Computed values

Q: What does r2SCAN+rVV10 give for LiInP2Se6 [C2]?
A: The layer electron affinity is 4.22 eV, the layer thickness between outermost nuclei is 3.47 Å, the layer strain when freed is 0.0 %, the layer spacing in the crystal is 6.83 Å and the shortest contact between layers is 3.95 Å.

Q: What does r2SCAN+rVV10 give for P2TeSe6 [R3]?
A: The layer electron affinity is 4.27 eV, the layer thickness between outermost nuclei is 3.50 Å, the layer strain when freed is 0.0 %, the layer spacing in the crystal is 6.67 Å and the shortest contact between layers is 3.81 Å.